DFT results

Crystal & Symmetry & Method & Result \\
\hline
L21 LuAu$_{2}$In & - & RPBE & unit cell volume 341.8 Å³; number of atoms in the cell 16 \\
4H-ZnS & - & r²SCAN & unit cell volume (8 atoms) 156.5 Å³ \\
trigonal lead mercury sulfide (PbHgS$_{2}$) & P3m1 & rev-vdW-DF2 & unit cell volume (12 atoms) 375.9 Å³ \\
LiCu3 & Pm-3m & rev-vdW-DF2 & unit cell volume (Z = 1) 48.00 Å³ \\
tetragonal VSeCl & I-4m2 & r²SCAN & unit cell volume (24 atoms) 524.6 Å³ \\
tetragonal W$_{2}$SeO$_{5}$ & I4/mmm & PET-OMAD-S (machine-learned potential) & unit cell volume 251.2 Å³; number of atoms in the cell 16; volume per atom 15.70 Å³ \\
MoCr2C & Cmcm & GGA-PBEsol & unit cell volume 165.0 Å³; number of atoms in the cell 16 \\
tetragonal HgAu$_{2}$SiTe$_{4}$ & I-42m & r2SCAN+rVV10 & unit cell volume (16 atoms) 486.4 Å³ \\
SrCa2F6 & P-3m1 & SevenNet-l3i5 (machine-learned potential) & unit cell volume (9 atoms) 134.1 Å³; volume per atom 14.90 Å³ \\
monoclinic Al$_{6}$P$_{5}$As & Pm & GGA-PBEsol & unit cell volume (Z = 1) 250.3 Å³; volume per atom 20.86 Å³ \\
tetragonal NaAu$_{2}$PO$_{4}$ & I-42m & r²SCAN & unit cell volume 216.3 Å³; number of atoms in the cell 16; volume per atom 13.52 Å³ \\
trigonal cesium mercury cadmium chloride (Cs$_{3}$Hg$_{2}$CdCl$_{9}$) & P-3m1 & r2SCAN+rVV10 & unit cell volume 436.8 Å³; number of atoms in the cell 15 \\
rhombohedral tin telluride (SnTe) & R3m & r²SCAN & unit cell volume (hexagonal axes) 197.1 Å³; number of atoms in the cell 6; volume per atom 32.85 Å³ \\
tetragonal gallium aluminum arsenide (Ga$_{2}$AlAs$_{3}$) & I-4m2 & DFT-LDA & unit cell volume 268.2 Å³; number of atoms in the cell 12 \\
tetragonal Ca$_{2}$SbI & I4$_{1}$/amd & rev-vdW-DF2 & unit cell volume (Z = 4) 535.2 Å³ \\
Ca2ZnNBi & P4/mmm & GGA-PBEsol & unit cell volume (Z = 1) 100.6 Å³; volume per atom 20.12 Å³ \\